{"compound": "HfSiZr", "space_group": "Fmmm", "method": "r²SCAN", "magnetic moment [μB/formula unit]": 0.00}
{"compound": "CaZn2N2", "space_group": "P-3m1", "method": "HSE06", "magnetic moment [μB per formula unit]": 0.00}
{"compound": "CrFe₄Sb₄Ta₃", "space_group": "P4̄3m", "method": "r²SCAN", "magnetic moment [μB/formula unit]": 1.00}
{"compound": "Cs4CrSe4", "space_group": "I-42m", "method": "r²SCAN", "remark": "another spin order may be lower", "magnetic moment per formula unit [μB]": 2.00}
{"compound": "monoclinic NaSbS2", "space_group": "C2/c", "method": "HSE06", "net magnetic moment per formula unit [μB]": 0.00}
{"compound": "F₇K₃Mo", "space_group": "Cm", "method": "r2SCAN+U", "net moment [μB/formula unit]": 2.00}
{"compound": "Mn₃Pb₂V₃", "space_group": "Pm", "method": "r²SCAN", "remark": "doubtful; another spin order may be lower", "magnetic moment per formula unit [μB]": 6.71}
{"compound": "FeN₃Y₂", "space_group": "Immm", "method": "r²SCAN", "total spin moment [μB/formula unit]": 0.00}
{"compound": "KLaO₂", "space_group": "R3̄m", "method": "r2SCAN+U", "magnetic moment [μB/formula unit]": 0.00}
{"compound": "BiTeI", "space_group": "P3m1", "method": "r2SCAN+D4", "total spin moment [μB/formula unit]": 0.00}
{"compound": "CrF₄Rb₂", "space_group": "I4/mmm", "method": "r²SCAN", "remark": "other calculations of this phase find no net moment", "magnetic moment [μB per formula unit]": 4.00}
{"compound": "Br₂HMn₂O₂", "space_group": "Pm", "method": "r2SCAN+rVV10", "magnetic moment per formula unit [μB]": 0.00}
{"compound": "F₆MnPu", "space_group": "Cmcm", "method": "r2SCAN+U", "remark": "the magnetic order is undecided", "magnetic moment per formula unit [μB]": 9.00}
{"compound": "BeBi₂O₉TaV", "space_group": "Cm", "method": "r2SCAN+rVV10", "total magnetic moment [μB per formula unit]": 0.00}
{"compound": "MgNaSb", "space_group": "P6₃mc", "method": "r²SCAN", "total magnetic moment [μB per formula unit]": 0.00}
{"compound": "MnPSe₃ (manganese phosphorus triselenide)", "space_group": "R3̄", "method": "r2SCAN+rVV10", "net magnetic moment [μB/formula unit]": 0.00}
{"compound": "NiTeO₃·H₂O", "space_group": "Cmc2₁", "method": "r2SCAN+U", "net magnetic moment [μB/formula unit]": 0.00}
{"compound": "PbS₄TiZn", "space_group": "R3m", "method": "LDA", "total magnetic moment [μB/formula unit]": 0.00}
{"compound": "Sr4RuIrO8", "space_group": "C2/m", "method": "PBEsol", "remark": "another spin order may be lower", "total spin moment [μB/formula unit]": 1.39}
{"compound": "NiNb₂O₆ (nickel niobate)", "space_group": "P4₂/mnm", "method": "PBEsol", "remark": "other calculations of this phase find no net moment", "net magnetic moment [μB per formula unit]": 2.00}
{"compound": "Ba₂O₁₀Ti₇", "space_group": "I4/mmm", "method": "r²SCAN", "remark": "the magnetic order is undecided", "total magnetic moment [μB per formula unit]": 2.10}
{"compound": "Eu4SeTe3", "space_group": "R-3m", "method": "PBEsol+U", "remark": "another spin order may be lower", "magnetic moment [μB per formula unit]": 28.0}
{"compound": "FeZn₂Zr₃", "space_group": "P4/mmm", "method": "PBEsol", "total magnetic moment per formula unit [μB]": 0.47}
{"compound": "Fe₄MnNiPt₂", "space_group": "Pm", "method": "PBEsol", "remark": "doubtful: it relaxed to a cell whose proportions differ from the given one's by over 8%; another spin order may be lower", "net moment [μB per formula unit]": 14.62}
{"compound": "Ag₂Rb₂S₄Si", "space_group": "Fddd", "method": "r2SCAN+rVV10", "total magnetic moment [μB/formula unit]": 0.00}
{"compound": "Ni₂Pd₃", "space_group": "C2/c", "method": "r²SCAN", "net magnetic moment [μB per formula unit]": 2.74}
{"compound": "Sc6C2O2N", "space_group": "C2/m", "method": "PBEsol", "net moment per formula unit [μB]": 0.00}
{"compound": "RhSbZr", "space_group": "Pnma", "method": "r²SCAN", "net moment [μB per formula unit]": 0.00}
{"compound": "Rh₂SnV", "space_group": "I4/mmm", "method": "r²SCAN", "total magnetic moment [μB/formula unit]": 0.00}
{"compound": "Al35Si2P35", "space_group": "P3m1", "method": "r²SCAN", "total magnetic moment per formula unit [μB]": 0.00}
{"compound": "InS (indium monosulfide)", "space_group": "R3m", "method": "r2SCAN+rVV10", "net magnetic moment [μB/formula unit]": 0.00}
{"compound": "PSbV₆", "space_group": "Pmna", "method": "r²SCAN", "total magnetic moment [μB per formula unit]": 0.00}